Simulation summary

With r²SCAN, we obtain for Sr₃LaAg₄ (space group R3̄m) a DOS near EF (about ±0.2 eV) of 0.736 states/eV per atom.

Calculations on Ti2FeIr2PdAl2 (space group P-4m2) (+1% biaxial strain in the (001) plane) with HSE12s yield a DOS near EF (about ±0.2 eV) of 0.375 states/eV per atom, a degree of spin polarisation around EF of 26.63 % and a largest local magnetic moment (spin contribution) of 2.978 μ_B.

With r2SCAN+rVV10, we obtain for the (100) surface of CoCuAl (space group P21/m) (3.8 Å film) a DOS near EF (about ±0.2 eV) of 0.542 states/eV per atom, a degree of spin polarisation around EF of -14.59 % and a largest local magnetic moment (spin contribution) of 1.813 μ_B.

With revTPSS, we obtain for Sn2SiGe2 (space group R3m) (+2.4% biaxial strain in the (0001) plane) a DOS near EF (about ±0.2 eV) of 0.087 states/eV per atom, a strain energy of 10.04 meV/atom and a ⟨σ∥⟩ (tension positive) of 2.426 GPa.

With GGA-PBEsol, we obtain for La₄GeP (space group P4/mmm) a DOS near EF (about ±0.2 eV) of 0.814 states/eV per atom, a Hill-averaged shear modulus GH of 14.05 GPa, a Hill-averaged Young's modulus of 39.00 GPa, an elastic constant C11 of 76.31 GPa, an elastic constant C12 of 49.00 GPa and an elastic constant C13 of 48.20 GPa.

With TM, we obtain for PdAu₂ (space group C2/m) (uniaxial strain ε = -3.6% along [010]) a DOS near EF (about ±0.2 eV) of 0.365 states/eV per atom.

With GGA-PBEsol, we obtain for Ti₂FeIr₂CuGa₂ (space group P4̄m2) (-1.5% (001) biaxial strain, out-of-plane dimension fixed) a DOS near EF (about ±0.2 eV) of 0.524 states/eV per atom, a degree of spin polarisation around EF of 23.96 %, a largest local magnetic moment (spin contribution) of 0.519 μ_B and a ⟨σ∥⟩ (tension positive) of -5.893 GPa.

Calculations on MnTe (space group F-43m) with rev-vdW-DF2 yield a DOS near EF (about ±0.2 eV) of 0.656 states/eV per atom, an average electron speed at the Fermi level of 1.877 10⁵ m/s, a degree of spin polarisation around EF of -58.97 % and a largest local magnetic moment (spin contribution) of 4.244 μ_B. When MnTe (NiAs type, P63/mmc) is measured, the ordered moment is 5 μB (for Mn).

Calculations on AgNiS₂ (space group P6₃/mmc) with r²SCAN (remark: doubtful) yield a DOS near EF (about ±0.2 eV) of 0.651 states/eV per atom.

Calculations on BaCuGa (space group P4/nmm) (constrained to the BaPdGa lattice) with vdW-DF-C09 yield a DOS near EF (about ±0.2 eV) of 0.877 states/eV per atom.

Calculations on the (110) surface plane of Nb₅Mo₄ (space group I4/mmm) (6.8 Å thick) with HSE06 (remark: doubtful) yield a DOS near EF (about ±0.2 eV) of 0.838 states/eV per atom.

Calculations on TiMo₂Mn (space group F4̄3m) with GGA-PBEsol yield a DOS near EF (about ±0.2 eV) of 0.712 states/eV per atom, an average electron speed at the Fermi level of 4.107 10⁵ m/s, a Hill-averaged shear modulus GH of 99.53 GPa, a Hill-averaged Young's modulus of 262.1 GPa, an elastic constant C11 of 424.2 GPa and an elastic constant C12 of 145.3 GPa.

Calculations on Si₅C (space group I4̄m2) (+2.25% isotropic strain within the (001) plane) with r2SCAN+D3(BJ) yield a DOS near EF (about ±0.2 eV) of 0.025 states/eV per atom.

With r²SCAN, we obtain for Ba₄PoI₄ (space group C2/m) a DOS near EF (about ±0.2 eV) of 0.441 states/eV per atom.

With r2SCAN+SOC, we obtain for CdMgPt2Al (space group I-4m2) a DOS near EF (about ±0.2 eV) of 0.214 states/eV per atom.

Calculations on Ce₃YO (space group Pm3̄m) (0.5 GPa) with PBEsol+SOC yield a DOS near EF (about ±0.2 eV) of 2.571 states/eV per atom.

With HSE06, we obtain for CuPd (space group P3m1) a DOS near EF (about ±0.2 eV) of 0.412 states/eV per atom and an average electron speed at the Fermi level of 7.102 10⁵ m/s.

Calculations on LaY₄P₅ (space group Immm) with LDA yield a DOS near EF (about ±0.2 eV) of 0.111 states/eV per atom.

With optPBE-vdW, we obtain for Ti₃Co₂NiSi₃ (space group Cm) a DOS near EF (about ±0.2 eV) of 0.585 states/eV per atom.

Calculations on Ca₂NiAu₃Ga₄ (space group P4̄m2) (+3.6% (100) biaxial strain, out-of-plane dimension fixed) with HISS yield a DOS near EF (about ±0.2 eV) of 0.342 states/eV per atom and a ⟨σ∥⟩ (tension positive) of 5.544 GPa.

Calculations on HfZr4 (space group Immm) with GGA-PBEsol yield a DOS near EF (about ±0.2 eV) of 0.909 states/eV per atom.

With HSE06+D3(BJ), we obtain for Zr₃S₅Te (space group P3m1) a DOS near EF (about ±0.2 eV) of 0.159 states/eV per atom, a Hill-averaged shear modulus GH of 29.39 GPa, a Hill-averaged Young's modulus of 71.76 GPa, an elastic constant C11 of 127.0 GPa, an elastic constant C12 of 24.60 GPa and an elastic constant C13 of 13.80 GPa.

With r²SCAN, we obtain for the (100) surface plane of Sr₂Pd₄P₃ (space group I4̄m2) (8.4 Å thick) a DOS near EF (about ±0.2 eV) of 0.429 states/eV per atom.

With r²SCAN, we obtain for Cr₇Ga₃ (space group C2/m) (remark: doubtful) a DOS near EF (about ±0.2 eV) of 0.260 states/eV per atom, a degree of spin polarisation around EF of -31.31 % and a largest local magnetic moment (spin contribution) of 2.883 μ_B.

With LDA, we obtain for the (001) surface plane of hafnium dodecaboride (space group Fm3̄m) (3.7 Å thick) a DOS near EF (about ±0.2 eV) of 0.471 states/eV per atom.

Calculations on CaScPt₂Al (space group I4̄m2) with vdW-DF-cx yield a DOS near EF (about ±0.2 eV) of 0.551 states/eV per atom.

Calculations on Au₄Ga₃P₃ (space group P3m1) with r²SCAN yield a DOS near EF (about ±0.2 eV) of 0.302 states/eV per atom.

Calculations on V₂Co (space group I4/mcm) with GGA-PBEsol yield a DOS near EF (about ±0.2 eV) of 1.108 states/eV per atom, a Hill-averaged shear modulus GH of 71.32 GPa, a Hill-averaged Young's modulus of 193.5 GPa, an elastic constant C11 of 325.3 GPa, an elastic constant C12 of 191.6 GPa and an elastic constant C13 of 147.6 GPa.

With GGA-PBEsol, we obtain for La2Ir3GaSi4 (space group P-4m2) a DOS near EF (about ±0.2 eV) of 0.642 states/eV per atom.

With HSE06, we obtain for MgNi₂Al (space group Fm3̄m) a DOS near EF (about ±0.2 eV) of 0.422 states/eV per atom, an average electron speed at the Fermi level of 7.913 10⁵ m/s, a Hill-averaged shear modulus GH of 40.60 GPa, a Hill-averaged Young's modulus of 110.3 GPa, an energy relative to the P4/mmm phase of 32.31 meV/atom and a Poisson's ratio (Voigt–Reuss–Hill average) of 0.359.

Calculations on ZrRhCuSi2 (space group I-4m2) with r²SCAN yield a DOS near EF (about ±0.2 eV) of 0.468 states/eV per atom, a Drude plasma energy ħω_p averaged over directions of 3.873 eV, an in-plane Drude plasma frequency of 3.677 eV, a bare c-axis plasma frequency ωp,c of 4.237 eV, a mean ρ0 × λ over crystal directions of 15.01 10⁻¹⁶ Ω m² and a (ρλ)_ab of 16.20 10⁻¹⁶ Ω m².

With BEEF-vdW, we obtain for a sheet of ZrNiBi (space group Cmcm) (2 layers) a DOS near EF (about ±0.2 eV) of 0.614 states/eV per atom.